DFT results

| crystal | space group | system | functional | remark | result |
|---|---|---|---|---|---|
| Sr2Cu3O4Cl2 | I4/mmm, #139 | at 600 K | r2SCAN | - | ω at 50% κph accumulation (100 nm grains) 71 cm⁻¹; ω at 90% κph accumulation (100 nm grains) 308 cm⁻¹ |
| Hg3Ag | Pmm2 | on the lattice of Au3Ag | r2SCAN | doubtful | ⟨vF⟩ 13.27 10⁵ m/s |
| MgAuGa | F-43m, #216 | - | r2SCAN | - | imaginary part of the interband dielectric function at 3 eV 2.8; imaginary part of the interband dielectric function at 5 eV 4.1 |
| MgZnS2 | P3m1, #156 | +3% uniaxial strain along [1-100], other dimensions held | HSE06 | - | calculated minimum vertical band gap 3.468 eV |
| amorphous Nb2O5 | - | Ag on Nb's site, mean over sites | HSE06 | this method failed its lab check; a learned potential made the glass | transition level ε(2-/4-) measured from the VBM 2.10 eV; transition level ε(2-/4-) measured down from the CBM 2.22 eV; transition level ε(0/3-) measured from the VBM 1.94 eV; transition level ε(0/3-) measured down from the CBM 2.37 eV; transition level ε(1-/4-) measured from the VBM 2.13 eV; transition level ε(1-/4-) measured down from the CBM 2.19 eV |
| silica | C2221, #20 | - | r2SCAN | - | electron polaron coupling constant α 1.81; electron polaron stabilization energy 191 meV; polaron mass for electrons 0.78 m₀; average LO phonon energy 103 meV |
| CoAuNi | I4mm, #107 | - | PBEsol | - | magnetization M 0.80 Bohr magnetons per atom |
| HfZrCSe | P-3m1, #164 | - | r2SCAN | - | atomic volume 16.2 Å³ per atom |
| Zn2InSbO6 | R3, #146 | temperature: 300, bands: hse06, carriers: electrons, doping: 19 | AMSET (r2SCAN's bands fitted to HSE06's, with spin-orbit coupling) | - | n-type Seebeck coefficient S (10¹⁹ cm⁻³, 300 K, AMSET) -110 μV K⁻¹; peak n-type thermoelectric power factor S²σ at 300 K from AMSET 3.3 μW/(cm K²); maximum n-type power factor along the best axis at 300 K (AMSET) 3.3 μW/(cm K²); AMSET n-type PF_best/PF_worst at 300 K and the optimal doping for the best axis 1.0; peak dimensionless figure of merit for electron carriers at 300 K with an assumed phonon thermal conductivity κph 0.09 |
| Ta3Pt4 | I4/mmm | - | r2SCAN | - | atomic volume 16.5 Å³ per atom |
| CdHgMg5S7 | R3m, #160 | - | HSEsol | - | calculated minimum vertical band gap 2.195 eV |
| K3AlO3 | C2/m, #12 | - | r2SCAN | - | optical permittivity ε_opt 2.60; ε_ion 5.25; refractive index (RI) 1.61; birefringence δ 0.022; normal-incidence reflectance below the band gap 0.055; high-frequency polarizability α∞ 9.96 Å³ per formula unit |
| TaNbCo4 | F-43m, #216 | - | r2SCAN | - | Re εr at 633 nm wavelength -2.2; imaginary permittivity ε″ at 633 nm 27 |
| nickel selenate | Cmcm, #63 | - | r2SCAN+U | - | elastic tensor component C11 237 GPa; elastic tensor component C12 63.2 GPa; elastic tensor component C13 58.9 GPa; elastic tensor component C22 121 GPa; elastic tensor component C23 45.8 GPa; elastic tensor component C33 107 GPa |
| Sr3SiP4 | Pnma, #62 | - | r2SCAN | - | modulus of rigidity (G) 31.4 GPa; Young's modulus E 77.5 GPa; ν 0.23; ρ 3.50 g/cc; bulk modulus −V(∂P/∂V) 47.6 GPa; universal elastic anisotropy (AU) 0.33 |
| LaNiSi | P63/mmc, #194 | - | r2SCAN | - | plasma frequency ωp 4.33 eV; rms band velocity at the Fermi level 3.98 ×10⁵ m/s; electrical resistivity times electron MFP 12.5 ×10⁻¹⁶ Ω m²; minimum plasma energy ħω_p 2.47 eV; largest intraband plasma frequency 5.00 eV; figure of merit ρλ along the optimal transport axis 9.91 ×10⁻¹⁶ Ω m² |
| InxLa1−xP (x = 0.964) | F-43m, #216 | random-alloy phase | r2SCAN+rVV10 | - | formation energy from the elements -0.37 eV atom⁻¹ |
| GdCo2Si2 | I4/mmm, #139 | - | r2SCAN, from the Fermi surface | - | average Drude plasma frequency 3.15 eV |
| YWN3 | C2/c, #15 | W interstitial (W(i)) | r2SCAN with HSE06 band edges | further charges may be stable | zero-phonon line energy E_ZPL for capture of a hole by the defect with charge +2 1.81 eV; E_rel (h⁺ capture at q = +2) 0.88 eV; mean phonon energy ħω for hole capture at q = +2 39 meV; emission peak energy for radiative hole capture in charge state +2 0.93 eV; emission linewidth at 300 K for hole capture by the +2 charge state 0.55 eV |
| Cd3BeSe4 | P-43m | holes | HSE06 + spin-orbit coupling | - | max. power factor/τ (T = 300 K) 11 ×10¹⁰ W/(m K² s); max. power factor/τ (T = 600 K) 40 ×10¹⁰ W/(m K² s); max. power factor/τ (T = 900 K) 65 ×10¹⁰ W/(m K² s) |
| chalcopyrite magnesium silicon nitride | I-42d, #122 | - | HSE06 | - | formation energy from the elements -1.22 eV atom⁻¹ |
| Ag5Cu | Cm | (010) surface, 8.5 Å film | HSE06 | - | calculated bandgap energy 0.00 eV |
| YNi2AsN | Cmcm, #63 | - | r2SCAN | - | CIE L* 69; a* (CIELAB colour) 6; CIE b* 4; C* value in CIELAB color space 7 |
| RhGa6 | C2/c, #15 | - | r2SCAN | - | DOS at the Fermi level 0.32 per eV per atom |